DFT results

## WSnS4 (space group P3m1)
rVV10 results
unit-cell volume (Z = 1): 127.4 Å³
volume per atom: 21.24 Å³

## UO2 (space group Fm-3m)
PET-OMATPES (a learned potential that was trained on r2SCAN), at its own relaxed structure and not DFT's results
unit cell volume (Z = 4): 161.9 Å³
volume per atom: 13.49 Å³

## HfTiCN (space group P-6m2)
r2SCAN results
unit cell volume (Z = 2): 87.96 Å³

## AlBN2 (space group P3m1)
rVV10 results
unit cell volume: 90.94 Å³
number of atoms in the cell: 8

## Bi2InS4Cl (space group C2/m)
PET-OMAD-S (machine-learned potential) results
unit cell volume: 362.5 Å³
number of formula units Z: 2

## CaAu2Se2 (space group P-3m1)
PBEsol results
unit cell volume (5 atoms): 117.6 Å³
volume per atom: 23.53 Å³

## Ba2TlSbO6 (space group Fm-3m)
r2SCAN results
volume of the unit cell (40 atoms): 597.8 Å³

## CoIrSi (space group P63/mmc)
MACE-MPA-0 (machine-learned potential) results
cell volume V: 73.32 Å³
number of atoms in the cell: 6